First-principles data

When InGaS2 [R3m] is calculated with r2SCAN+rVV10, the cell volume V (hexagonal axes, 12 atoms) is 287.0 Å³.
When Sn6Se2Te3S [C2] is calculated with DFT-HSE06 (remark: doubtful: the cell isn't fully relaxed), the cell volume V is 716.9 Å³, the number of formula units Z is 2 and the volume per atom is 29.87 Å³.
We ran r2SCAN+U+rVV10 on FeSbO2Cl [P1] and found that its cell volume V (Z = 2) is 160.2 Å³.
We ran DFT (LDA) on copper silver vanadium telluride (Cu2AgVTe4) [#111] and found that its cell volume V is 200.7 Å³, its number of atoms in the cell is 8 and its volume per atom is 25.09 Å³.
When L12 Fe3Al is calculated with DFT-PBEsol, the cell volume V (Z = 1) is 46.61 Å³ and the volume per atom is 11.65 Å³.
When the Ni-Pt-Al compound Ni7PtAl4 [#6] is calculated with DFT-r2SCAN, the cell volume V (Z = 1) is 140.4 Å³.
We ran DFT-PBEsol on silver aluminum gallium telluride (Ag2AlGaTe4) [#7] and found that its cell volume V is 482.7 Å³ and its number of formula units Z is 2.
When Cd3TeSe2 [#119] is calculated with r2SCAN+rVV10, the cell volume V is 364.3 Å³ and the number of formula units Z is 2.
When indium aluminum gallium nitride (In4AlGaN6) [#6] is calculated with PET-OMat-S (machine-learned potential), the cell volume V is 171.8 Å³ and the number of formula units Z is 1.
When strontium tungsten titanium oxide (Sr2WTiO6) [#12] is calculated with DFT-r2SCAN, the cell volume V (20 atoms) is 247.5 Å³.
When rhenium chloride (ReCl3) [#11] is calculated with r2SCAN+rVV10, the cell volume V (24 atoms) is 604.3 Å³ and the volume per atom is 25.18 Å³.
We ran rVV10 on tin telluride (Sn2Te) [#63] and found that its cell volume V (Z = 4) is 456.5 Å³.
We ran DFT-PBEsol on chalcopyrite AgAlS2 [I-42d] and found that its cell volume V (Z = 4) is 330.8 Å³.
When Zn4SSeTe2 [#121] is calculated with DFT-r2SCAN, the cell volume V is 395.0 Å³ and the number of atoms in the cell is 16.
We ran r2SCAN+rVV10 on KGdCl4 [P-1] and found that its cell volume V (12 atoms) is 327.2 Å³.
When Co(HF2)F [#15] is calculated with DFT-r2SCAN, the cell volume V (20 atoms) is 220.0 Å³.
We ran DFT-r2SCAN on BaAu2SiS4 [#20] and found that its cell volume V is 782.1 Å³ and its number of atoms in the cell is 32.
We ran DFT-HSE06 on yttrium tin silicide (Y4Sn3Si5) [#5] and found that its cell volume V is 549.4 Å³ and its number of atoms in the cell is 24.
When rhenium telluride (ReTe2) [#205] is calculated with DFT-PBEsol, the cell volume V (Z = 4) is 274.2 Å³.
When lithium protactinium selenide (Li3PaSe4) [#13] is calculated with DFT-r2SCAN, the cell volume V is 355.8 Å³, the number of atoms in the cell is 16 and the volume per atom is 22.24 Å³.
When PbNd2Si2Se8 [#15] is calculated with r2SCAN+rVV10, the cell volume V is 1389 Å³ and the number of atoms in the cell is 52.
We ran SevenNet-l3i5 (machine-learned potential) on zinc zirconium fluoride (ZnZrF6) [#148] (remark: doubtful) and found that its cell volume V (hexagonal axes, Z = 3) is 410.8 Å³ and its volume per atom is 17.12 Å³.
We ran r2SCAN+rVV10 on K2BrCl5 [#2] and found that its cell volume V is 673.7 Å³ and its number of atoms in the cell is 24.
We ran DFT-r2SCAN on orthorhombic CuFe2S3 and found that its cell volume V is 440.4 Å³ and its number of formula units Z is 4.
We ran DFT-r2SCAN on Hf3B [Cmcm] and found that its cell volume V is 285.9 Å³, its number of formula units Z is 4 and its volume per atom is 17.87 Å³.
We ran DFT-PBEsol on tantalum niobium chromium carbide (TaNb4CrC3) [#8] and found that its cell volume V is 235.8 Å³, its number of formula units Z is 2 and its volume per atom is 13.10 Å³.
We ran PET-MAD-S 1.6 (machine-learned potential) on GeSb2SeTe3 [#44] and found that its cell volume V (Z = 2) is 441.0 Å³.
We ran SevenNet-0 (machine-learned potential) on the Mg-Y-Sn compound Mg2Y3Sn [#164] and found that its cell volume V (6 atoms) is 163.7 Å³ and its volume per atom is 27.29 Å³.
When LaNi4Sn2 [I4/mcm] is calculated with DFT-PBE, the cell volume V is 477.1 Å³ and the number of atoms in the cell is 28.
We ran r2SCAN+rVV10 on PbGeTe2 [#160] and found that its cell volume V (hexagonal axes) is 1469 Å³ and its number of atoms in the cell is 48.
When the Pt-Au-In-Sn compound Pt3AuInSn [#156] is calculated with DFT-PBEsol, the cell volume V is 102.7 Å³ and the number of formula units Z is 1.
When yttrium tin germanide (Y4SnGe3) [#8] is calculated with MACE-MPA-0 (machine-learned potential), the cell volume V is 387.1 Å³ and the number of formula units Z is 2.